Simulation summary

With r2SCAN+rVV10, we obtain for amorphous Si79Ti13Al8 oxide (remark: a learned potential made the glass; this method failed its lab check; its conductivities tend to be low) a kAF (T = 100 K) of 0.468 W/mK, a kAF (T = 150 K) of 0.643 W/mK, a kAF (T = 200 K) of 0.763 W/mK, a kAF (T = 250 K) of 0.850 W/mK, a kAF (T = 400 K) of 1.01 W/mK and a kAF (T = 500 K) of 1.06 W/mK.

With DD-RSH-CAM, we obtain for F1 O1 Sr1 (C2/m, No. 12) a computed bandgap of 8.6 eV.

With DFT-r2SCAN, we obtain for the point defect V(Br)^0 (site 1 of 2) in Br6 K1 Na1 Sr2 (R3, No. 146) (30-atom cell) a total spin magnetic moment of the cell of 1 Bohr magnetons and a largest single-site spin moment (m_max) of 0.057 Bohr magnetons.

With r2SCAN+rVV10, we obtain for the Hf2 S6 Ti1(20-1) surface (C2/m, No. 12) (3 S termination above Hf2Ti) a perpendicular relaxation of the outermost sulfur atoms away from the slab's central plane of 0.01 Å.

With DFT-r2SCAN, we obtain for La3 N1 S3 (Pnma, No. 62) (at 300 K) a median heat-carrier speed in the most thermally conductive direction of 1.6 km s⁻¹ and a τ_median of heat carriers along the axis of largest κ of 6.3 ps.

Calculations on Fe4 Sc1 Zr1 (F-43m, No. 216) with DFT-r2SCAN yield an intraband plasma frequency of 3.11 eV, a square root of the mean-square Fermi velocity of 3.89 ×10⁵ m/s, an interconnect figure of merit ρλ of 22.7 ×10⁻¹⁶ Ω m² and a degree of transport spin polarisation of 44 %.

Calculations on Ba2 S4 V1 (P21/m, No. 11) with DFT-HSE06 yield an ion-clamped dielectric constant of 5.20, a n of 2.28, a birefringence of 0.188, a reflectance in the transparent region below the gap of 0.152 and a clamped-ion polarisability of 26.3 Å³ per formula unit.

Calculations on MnVTe4 (P2/m) with r2SCAN + SOC yield a m_orb(V) for M ∥ b of -0.031 Bohr magnetons.

With DFT-r2SCAN, we obtain for SmPtAl (Pnma) an electric field gradient Vzz at Al of -1.06 ×10²¹ V/m², a (Vxx − Vyy)/Vzz at the Al site of 0.28, an absolute value of the nuclear quadrupole coupling constant of aluminum of 3.77 MHz and a frequency of the uppermost Al NQR line of 1.11 MHz.

With r2SCAN + SOC, we obtain for As1 S3 Sc1 (Pnma, No. 62) (remark: The undoped crystal's own electrons and holes change the coefficient by 10 μV/K or more up to 10¹⁸ per cm³ at 900 K, and the second set's often at heavier doping and lower temperature too. Those values hang on the gap, and on giving electrons and holes the same relaxation time. r2SCAN usually makes a gap too narrow. HSE06 gives these bands a gap of 1.58 eV) an intrinsic S at T = 600 K (DOS scattering model) of -641 μV K⁻¹ and an intrinsic S at T = 900 K (DOS scattering model) of -570 μV K⁻¹.

Calculations on As1 P2 S3 Sc6 (C2/m, No. 12) with PET-MAD-S 1.6 (machine-learned potential) yield a mean atomic volume of 19 Å³/atom.

With DFT-r2SCAN, we obtain for Ir1 Li1 Mn1 O6 (C2, No. 5) an electron effective mass in a direction tilted 5 degrees from the perpendicular to the ab plane of 1.6 m_0, an electron effective mass in a direction tilted 5 degrees from the a axis of 6.3 m_0 and an effective mass of electrons along the crystallographic b axis of 12 m_0.

With r2SCAN+rVV10, we obtain for Al2P4S13 (P-1) a layer height h from lowest to highest nucleus of 3.13 Å, an interlayer distance in the bulk crystal of 5.77 Å and a closest atomic contact between neighboring layers of 3.44 Å.

Calculations on V3Sb (Pm-3n) (on the lattice of V3Ge) with DFT-r2SCAN (remark: without LO-TO splitting) yield a highest optical phonon frequency at Γ of 339 cm-1.

Calculations on Y3GaO (Pm-3m) with DFT-r2SCAN yield an average partial charge on yttrium by Bader partitioning of 1.31 e, an average partial charge on gallium by Bader partitioning of -2.30 e and an average partial charge on oxygen by Bader partitioning of -1.62 e.

With a dielectric-dependent hybrid + SOC, we obtain for the interface of K0.5Ag0.5Ta0.75Sb0.25O3 with La0.5Bi0.5Ga0.75Sc0.25O3, strained to SrTiO3 (001) a valence band offset Ev(K0.5Ag0.5Ta0.75Sb0.25O3) − Ev(La0.5Bi0.5Ga0.75Sc0.25O3) of -0.672 eV, a computed energy gap of K0.5Ag0.5Ta0.75Sb0.25O3 of 3.813 eV and a computed energy gap of La0.5Bi0.5Ga0.75Sc0.25O3 of 3.938 eV.